Calculated properties

## MnCo2NiGa4 in R-3m
DFT-r2SCAN results
magnetisation: 0.66 T
spin polarisation at Fermi level: 4 %

## Ti3Mn2Ga3 in P-62m
DFT-r2SCAN results
resistivity times mean free path along worst axis: 35.5 ×10⁻¹⁶ Ω m²
spin polarisation of current: 58 %